DFT results

r²SCAN gives orthorhombic Sr2SnS4 (Pbam, No. 55) a unit cell volume (Z = 2) of 355.0 Å³.

SevenNet-l3i5 (machine-learned potential) predicts that rhombohedral GeSnSTe (R3m, No. 160) has a unit cell volume (hexagonal axes, 24 atoms) of 655.5 Å³.

r²SCAN gives cubic Y2IrCu (Fm-3m, No. 225) a unit cell volume of 323.8 Å³, a number of formula units Z of 4 and a volume per atom of 20.24 Å³.

HSEsol predicts that Cs2SnAs2 (Ibam) has a unit cell volume (Z = 4) of 776.4 Å³ and a volume per atom of 38.82 Å³.

HSE gives BaAcGe3 (Fddd) a unit cell volume of 2486 Å³ and a number of atoms in the cell of 80.

GGA-PBEsol gives Y4SnSiS2 (I-4m2) a unit cell volume (16 atoms) of 376.7 Å³.

r²SCAN predicts that orthorhombic TmTaB4 (Pbam, No. 55) has a unit cell volume of 256.6 Å³, a number of atoms in the cell of 24 and a volume per atom of 10.69 Å³.

HSE gives tetragonal Ag2ZnSnS4 (I-42m, No. 121) a unit cell volume (Z = 2) of 371.5 Å³.

SevenNet-l3i5 (machine-learned potential) gives PbHfO2F2 (R3m) a unit cell volume (hexagonal axes) of 256.1 Å³ and a number of atoms in the cell of 18.

PBE+D3 gives anti-ReO3 Cu3N a unit cell volume (4 atoms) of 54.12 Å³.

r²SCAN predicts that monoclinic Ca2Ti6O11N2 (Cm, No. 8) has a unit cell volume of 515.3 Å³ and a number of atoms in the cell of 42.

r²SCAN predicts that LaSc2Ag2 (P4/mbm) has a unit cell volume (10 atoms) of 227.5 Å³.

HSE gives tetragonal Ga2SbAs (I-42d, No. 122) a unit cell volume of 412.5 Å³, a number of atoms in the cell of 16 and a volume per atom of 25.78 Å³.

r²SCAN gives monoclinic InSnBr4 (C2/m, No. 12) a unit cell volume of 864.2 Å³, a number of atoms in the cell of 24 and a volume per atom of 36.01 Å³.

GGA-PBEsol predicts that rhombohedral TiNb3C2N2 (R3m, No. 160) has a unit cell volume (hexagonal axes, 24 atoms) of 252.5 Å³.

PET-OMat-S (machine-learned potential) predicts that TiPtNi2 (P4/mmm) has a unit cell volume of 51.83 Å³ and a number of formula units Z of 1.

CHGNet 0.3.0+D3(BJ) (machine-learned potential) predicts that CdI2-type HfS2 has a unit cell volume of 65.63 Å³ and a number of atoms in the cell of 3.

HSE predicts that MoSiGe (P3212) has a unit cell volume of 125.8 Å³, a number of formula units Z of 3 and a volume per atom of 13.98 Å³.

r²SCAN predicts that monoclinic Be2Sn2BiSb3 (C2, No. 5) has a unit cell volume of 461.1 Å³ and a number of formula units Z of 2.

optB88-vdW predicts that tetragonal CaPdAl2Ge (I4mm, No. 107) has a unit cell volume (Z = 2) of 194.7 Å³.

rev-vdW-DF2 gives W2STe3 (P-3m1) a unit cell volume of 280.8 Å³, a number of formula units Z of 2 and a volume per atom of 23.40 Å³.

HSE gives Ag2HgSnSe4 (I-42m) a unit cell volume (16 atoms) of 453.8 Å³.

r2SCAN+rVV10 gives CsRb2H2(BH4) (P3m1) a unit cell volume (10 atoms) of 197.7 Å³ and a volume per atom of 19.77 Å³.

r2SCAN+U predicts that Pb2NiF6 (I4/mmm) has a unit cell volume (18 atoms) of 243.9 Å³.